Simulation summary

compound  theory  remark  result
Ca3W/a-HfO2 interface  r2SCAN meta-GGA  a learned potential made the glass; this method failed a lab check: effective work function on HfO₂  Φm,eff 3.215 eV
AlRh on amorphous SiO2  r2SCAN meta-GGA  a learned potential made the glass  Φm,eff 4.191 eV; vacuum work function of the separated metal slab 4.391 eV; unrelaxed work of adhesion 0.656 J m⁻²